First-principles data

[r²SCAN+rVV10] (In2O3)0.67(Ga2O3)0.17(Al2O3)0.16 glass (remark: a learned potential made the glass): vibrational entropy at 300 K = 2.47 k_B per atom, zero-point energy = 66.6 meV/atom
[PBEsol+DMFT at 600 K with a fixed double counting] monoclinic Co3Se4: magnetic ions' share of the states at the poorer edge of the gap by DMFT, taken as 0 if there is no gap or a wide band sets it = 0.00 %, electronic heat capacity coefficient by DMFT = 23.38 mJ/(mol K²)
[r²SCAN+rVV10] NiIn6Bi2 (P-62m): energy above hull = 87 meV/atom, cohesive energy = 2.88 eV/atom, states at Fermi level = 0.45 per eV per atom, unenhanced Sommerfeld coefficient = 9.54 mJ/(mol K²), density = 8.51 g/cm³, formation energy with spin-orbit coupling = 0.005 eV/atom
[r²SCAN+rVV10] (ZnO)0.79(GeO2)0.21 glass (remark: a learned potential made the glass): vibrational entropy at 300 K = 2.69 k_B per atom, zero-point energy = 63.3 meV/atom
[r2SCAN] VCr3As4 (P2/m): energy above hull = 13 meV/atom, cohesive energy = 3.78 eV/atom, states at Fermi level = 0.37 per eV per atom, unenhanced Sommerfeld coefficient = 7.04 mJ/(mol K²), density = 6.28 g/cm³
[r2SCAN] Zn4GaAl (Pmmm): energy above hull = 54 meV/atom, cohesive energy = 2.00 eV/atom, states at Fermi level = 0.27 per eV per atom, unenhanced Sommerfeld coefficient = 3.84 mJ/(mol K²), density = 6.53 g/cm³
[PBEsol+DMFT] AgCu2S2O10 (C2/m), P = 7.5 GPa: electronic heat capacity coefficient γ = 1092.6 mJ/(mol K²)
[PBEsol+DMFT] WRu2Cu (Pmmm): electronic heat capacity coefficient γ = 4.628 mJ/(mol K²)
[r2SCAN] Ba2Pd4AuSn3 (P-4m2): energy above hull = 37 meV/atom, cohesive energy = 4.06 eV/atom, states at Fermi level = 0.55 per eV per atom, unenhanced Sommerfeld coefficient = 12.9 mJ/(mol K²), density = 8.63 g/cm³, formation energy with spin-orbit coupling = -0.687 eV/atom
[r2SCAN] Y2ScMgO (P4/mmm): energy above hull = 35 meV/atom, cohesive energy = 4.66 eV/atom, states at Fermi level = 0.76 per eV per atom, unenhanced Sommerfeld coefficient = 8.95 mJ/(mol K²), density = 4.15 g/cm³
[PBEsol] MgAg2SiS4 (I-42m): lowest optical phonon at the zone centre (negative if imaginary) = 50.17 cm⁻¹, mean electronic relative permittivity = 6.101, mean linear thermal expansion coefficient at 300 K = 3.352 10⁻⁶/K, mean Grüneisen parameter at 300 K = 0.394, heat capacity at constant pressure at 300 K = 176.72 J/(mol K), entropy at 298.15 K = 257.44 J/(mol K)
[PBEsol+DMFT] CaTi2O4 (Cmcm), +3% [100]/[001] shear strain: electronic heat capacity coefficient γ = 10.815 mJ/(mol K²)